Calculated properties

Task: estimate the r2SCAN+rVV10 result for Sr2Mg2Sb3 (C2/m, no. 12) (at T = 300 K).
Answer: lattice thermal conductivity (a) 1.8 W/(m K), lattice thermal conductivity (b) 2.6 W/(m K) and lattice thermal conductivity (c) 2.1 W/(m K)

Task: estimate the r2SCAN result for WMoC2 (Pmm2).
Answer: field gradient Vzz (W) -18.3 ×10²¹ V/m², field gradient's asymmetry (W) 0.14, field gradient Vzz (Mo) -6.02 ×10²¹ V/m², field gradient's asymmetry (Mo) 0.12, quadrupole coupling size (Mo) 3.20 MHz and highest NQR line (Mo) 0.958 MHz